1. Y2MgRu5B2 [P4/mbm, tetragonal]: DFT-r2SCAN plasma frequency 3.93 eV, rms Fermi velocity ⟨v_F²⟩^(1/2) 3.12 ×10⁵ m/s, ρ0 × λ 12.0 ×10⁻¹⁶ Ω m², ωp,min 2.48 eV, Drude plasma energy (maximum over directions) 5.84 eV, ρλ product along the best axis 6.37 ×10⁻¹⁶ Ω m²
2. RhCu3 [Pm-3m]: DFT-r2SCAN plasma frequency 5.08 eV, rms Fermi velocity ⟨v_F²⟩^(1/2) 4.09 ×10⁵ m/s, ρ0 × λ 8.24 ×10⁻¹⁶ Ω m²
3. Ba4Rh3Cu [Pmm2, orthorhombic]: DFT-r2SCAN plasma frequency 2.43 eV, rms Fermi velocity ⟨v_F²⟩^(1/2) 3.42 ×10⁵ m/s, ρ0 × λ 31.4 ×10⁻¹⁶ Ω m², ωp,min 0.90 eV, Drude plasma energy (maximum over directions) 3.83 eV, ρλ product along the best axis 13.1 ×10⁻¹⁶ Ω m²
4. BaCu2AlS4 [I222, orthorhombic]: DFT-r2SCAN plasma frequency 0.30 eV, rms Fermi velocity ⟨v_F²⟩^(1/2) 1.22 ×10⁵ m/s, ρ0 × λ 738 ×10⁻¹⁶ Ω m², ωp,min 0.17 eV, Drude plasma energy (maximum over directions) 0.39 eV, ρλ product along the best axis 456 ×10⁻¹⁶ Ω m²
5. VMnFeIr [F-43m, cubic]: DFT-r2SCAN plasma frequency 2.82 eV, rms Fermi velocity ⟨v_F²⟩^(1/2) 3.26 ×10⁵ m/s, ρ0 × λ 23.0 ×10⁻¹⁶ Ω m², transport spin polarization 56 %
6. TiMn4Ga [C2/m, monoclinic]: DFT-r2SCAN plasma frequency 2.42 eV, rms Fermi velocity ⟨v_F²⟩^(1/2) 2.08 ×10⁵ m/s, ρ0 × λ 19.4 ×10⁻¹⁶ Ω m², ωp,min 1.91 eV, Drude plasma energy (maximum over directions) 2.73 eV, ρλ product along the best axis 16.2 ×10⁻¹⁶ Ω m²
7. La8RhIr3Au3 [R-3m, rhombohedral]: DFT-r2SCAN plasma frequency 2.21 eV, rms Fermi velocity ⟨v_F²⟩^(1/2) 3.49 ×10⁵ m/s, ρ0 × λ 37.9 ×10⁻¹⁶ Ω m², ωp,min 2.15 eV, Drude plasma energy (maximum over directions) 2.34 eV, ρλ product along the best axis 30.1 ×10⁻¹⁶ Ω m²
8. Sr2IrSi3 [Fmmm, orthorhombic]: DFT-r2SCAN plasma frequency 3.04 eV, rms Fermi velocity ⟨v_F²⟩^(1/2) 4.72 ×10⁵ m/s, ρ0 × λ 28.7 ×10⁻¹⁶ Ω m², ωp,min 0.86 eV, Drude plasma energy (maximum over directions) 3.69 eV, ρλ product along the best axis 19.5 ×10⁻¹⁶ Ω m²
9. Sr4GaSn3 [Pmm2, orthorhombic]: DFT-r2SCAN plasma frequency 2.09 eV, rms Fermi velocity ⟨v_F²⟩^(1/2) 4.52 ×10⁵ m/s, ρ0 × λ 56.0 ×10⁻¹⁶ Ω m², ωp,min 0.54 eV, Drude plasma energy (maximum over directions) 3.06 eV, ρλ product along the best axis 28.1 ×10⁻¹⁶ Ω m²
10. Zr6IrAu [I4/mmm]: DFT-r2SCAN plasma frequency 3.38 eV, rms Fermi velocity ⟨v_F²⟩^(1/2) 3.65 ×10⁵ m/s, ρ0 × λ 17.0 ×10⁻¹⁶ Ω m², ωp,min 2.99 eV, Drude plasma energy (maximum over directions) 3.55 eV, ρλ product along the best axis 15.3 ×10⁻¹⁶ Ω m²
11. ScRhIn [P-62m]: DFT-r2SCAN plasma frequency 3.29 eV, rms Fermi velocity ⟨v_F²⟩^(1/2) 3.46 ×10⁵ m/s, ρ0 × λ 17.8 ×10⁻¹⁶ Ω m², ωp,min 3.16 eV, Drude plasma energy (maximum over directions) 3.53 eV, ρλ product along the best axis 16.7 ×10⁻¹⁶ Ω m²
12. BaRh2Sn2 [Fddd]: DFT-r2SCAN plasma frequency 2.72 eV, rms Fermi velocity ⟨v_F²⟩^(1/2) 3.21 ×10⁵ m/s, ρ0 × λ 24.3 ×10⁻¹⁶ Ω m², ωp,min 2.54 eV, Drude plasma energy (maximum over directions) 3.03 eV, ρλ product along the best axis 22.0 ×10⁻¹⁶ Ω m²
13. La3Co7Ni2 [R-3m]: DFT-r2SCAN plasma frequency 1.51 eV, rms Fermi velocity ⟨v_F²⟩^(1/2) 2.23 ×10⁵ m/s, ρ0 × λ 53.0 ×10⁻¹⁶ Ω m², ωp,min 0.78 eV, Drude plasma energy (maximum over directions) 1.77 eV, ρλ product along the best axis 39.8 ×10⁻¹⁶ Ω m²
14. Sr2Pt4Ge3P [P-4m2, tetragonal]: DFT-r2SCAN plasma frequency 4.59 eV, rms Fermi velocity ⟨v_F²⟩^(1/2) 5.95 ×10⁵ m/s, ρ0 × λ 14.7 ×10⁻¹⁶ Ω m², ωp,min 2.17 eV, Drude plasma energy (maximum over directions) 5.41 eV, ρλ product along the best axis 10.4 ×10⁻¹⁶ Ω m²
15. SrCuZn6 [P4/mmm]: DFT-r2SCAN plasma frequency 6.35 eV, rms Fermi velocity ⟨v_F²⟩^(1/2) 8.23 ×10⁵ m/s, ρ0 × λ 10.6 ×10⁻¹⁶ Ω m², ωp,min 5.53 eV, Drude plasma energy (maximum over directions) 6.72 eV, ρλ product along the best axis 9.27 ×10⁻¹⁶ Ω m²
16. LaRuGa2 [Pnma]: DFT-r2SCAN plasma frequency 1.67 eV, rms Fermi velocity ⟨v_F²⟩^(1/2) 3.07 ×10⁵ m/s, ρ0 × λ 59.4 ×10⁻¹⁶ Ω m², ωp,min 1.10 eV, Drude plasma energy (maximum over directions) 2.35 eV, ρλ product along the best axis 30.8 ×10⁻¹⁶ Ω m²
17. Ru3Ga2Al [Cmmm, orthorhombic]: DFT-r2SCAN plasma frequency 6.80 eV, rms Fermi velocity ⟨v_F²⟩^(1/2) 5.28 ×10⁵ m/s, ρ0 × λ 6.42 ×10⁻¹⁶ Ω m², ωp,min 6.36 eV, Drude plasma energy (maximum over directions) 7.02 eV, ρλ product along the best axis 5.83 ×10⁻¹⁶ Ω m²
18. Pd3Pt4Sn [Pmma, orthorhombic]: DFT-r2SCAN plasma frequency 4.19 eV, rms Fermi velocity ⟨v_F²⟩^(1/2) 3.50 ×10⁵ m/s, ρ0 × λ 10.9 ×10⁻¹⁶ Ω m², ωp,min 3.60 eV, Drude plasma energy (maximum over directions) 4.69 eV, ρλ product along the best axis 8.23 ×10⁻¹⁶ Ω m²
19. YSc2ZrSb2 [I4mm]: DFT-r2SCAN plasma frequency 2.53 eV, rms Fermi velocity ⟨v_F²⟩^(1/2) 2.75 ×10⁵ m/s, ρ0 × λ 22.4 ×10⁻¹⁶ Ω m², ωp,min 1.64 eV, Drude plasma energy (maximum over directions) 2.87 eV, ρλ product along the best axis 17.8 ×10⁻¹⁶ Ω m²
20. CrMn [Pm-3m, cubic]: DFT-r2SCAN plasma frequency 5.22 eV, rms Fermi velocity ⟨v_F²⟩^(1/2) 4.72 ×10⁵ m/s, ρ0 × λ 9.40 ×10⁻¹⁶ Ω m², transport spin polarization 61 %
21. Pt5GeAs [P4/mmm, tetragonal]: DFT-r2SCAN plasma frequency 3.69 eV, rms Fermi velocity ⟨v_F²⟩^(1/2) 3.76 ×10⁵ m/s, ρ0 × λ 14.9 ×10⁻¹⁶ Ω m², ωp,min 3.25 eV, Drude plasma energy (maximum over directions) 4.45 eV, ρλ product along the best axis 10.6 ×10⁻¹⁶ Ω m²
22. Ti3Nb3Al2 [Pmmm, orthorhombic]: DFT-r2SCAN plasma frequency 3.31 eV, rms Fermi velocity ⟨v_F²⟩^(1/2) 3.07 ×10⁵ m/s, ρ0 × λ 14.8 ×10⁻¹⁶ Ω m², ωp,min 2.45 eV, Drude plasma energy (maximum over directions) 4.11 eV, ρλ product along the best axis 9.40 ×10⁻¹⁶ Ω m²
23. Y5AuGa2 [I4/mcm]: DFT-r2SCAN plasma frequency 1.78 eV, rms Fermi velocity ⟨v_F²⟩^(1/2) 2.12 ×10⁵ m/s, ρ0 × λ 35.7 ×10⁻¹⁶ Ω m², ωp,min 1.51 eV, Drude plasma energy (maximum over directions) 1.90 eV, ρλ product along the best axis 32.6 ×10⁻¹⁶ Ω m²
24. Nb5Pt4Au [P4/mmm, tetragonal]: DFT-r2SCAN plasma frequency 5.89 eV, rms Fermi velocity ⟨v_F²⟩^(1/2) 6.14 ×10⁵ m/s, ρ0 × λ 9.55 ×10⁻¹⁶ Ω m², ωp,min 4.44 eV, Drude plasma energy (maximum over directions) 6.49 eV, ρλ product along the best axis 8.09 ×10⁻¹⁶ Ω m²